First-principles data

formula, space group, case, theory, remark, result, experiment
cubic Cs2TiF6, Fm-3m, -, B3PW91, -, calculated E_g 7.51 eV, -
tetragonal Ta2Ni2Ru, P4/mbm, -, r²SCAN, -, 5d-projected local density of states at the Fermi level per eV per tantalum atom 0.63; 3d-projected local density of states at the Fermi level per eV per nickel atom 0.37; 4d-projected local density of states at the Fermi level per eV per ruthenium atom 0.52, -
MgHgTe2, Pmn21, -, r2SCAN+SOC, "The undoped crystal's own electrons and holes change the coefficient by 10 μV/K or more up to 10¹⁸ per cm³ at 900 K, and the second set's often at heavier doping and lower temperature too. Those values hang on the gap, and on giving electrons and holes the same relaxation time. r2SCAN usually makes a gap too narrow. HSE06 gives these bands a gap of 1.14 eV", intrinsic Seebeck coefficient at 600 K -450 μV K⁻¹; intrinsic Seebeck coefficient at 900 K -294 μV K⁻¹, -
tetragonal Sr3Fe2RhO9, P4/mmm, -, r2SCAN+U, -, real part of the dielectric function at 633 nm 0.93; Im(ε) at 633 nm 8.4, -
R-3 ZnPtF6(01-12) on a R-3c GaF3(01-12) substrate, -, -, r2SCAN+rVV10 with HSE06 band edges, -, VBM of ZnPtF6 relative to GaF3 2.10 eV; CBM of ZnPtF6 relative to GaF3 -1.39 eV, -
wurtzite-derived Zn2PN3, -, valence-band holes, PBEsol on HSE06 bands, "Along at least one direction, the mobility isn't converged", "carrier drift mobility in the a direction at 300 K 88 cm²/(V s); μ_drift (∥ b, 300 K) 83 cm²/(V s); drift mobility along the c axis at 300 K 41 cm²/(V s)", -
tetragonal HfRu2Cu, P4/mmm, -, DFT-LDA, -, N(E) within ~0.2 eV of E_F 1.107 states/eV per atom; mean Fermi speed 3.417 10⁵ m/s, -
orthorhombic Bi2GeO5, Cmc2_1, -3% (001) biaxial strain, r²SCAN, -, calculated E_g 2.73 eV, "Bi2GeO5 (orthorhombic, Cmc21): optical gap = 3.35 eV (powder, nanostructure, from absorption edge near 370 nm, nanosheet microflowers, UV-vis diffuse reflectance)"